Computed values

Compound & Space group & Method & Incompressibility [GPa] \\
\hline
Ti3SiC & Pnma & r²SCAN & 169 \\
RhTaCa & P4/nmm & r²SCAN & 77 \\
MgSn(BO3)2 & R-3 & r²SCAN & 154 \\
CrNb & Pm-3m & r²SCAN & 179 \\